| Crystal | Method | Largest phonon frequency in the Brillouin zone [cm^-1] | Average phonon frequency [cm^-1] | Debye temperature Θ_D based on the mean phonon frequency ⟨ω⟩ [K] | max. phononic bandgap width [cm^-1] | Zero-point energy (ZPE) [meV per atom] | Specific heat c_v at 298 K [J/g·K] |
|---|---|---|---|---|---|---|---|
| spinel CuCr₂Te₄ | r2SCAN+rVV10 | 247 | 145 | 278 | 27 | 26.9 | 0.246 |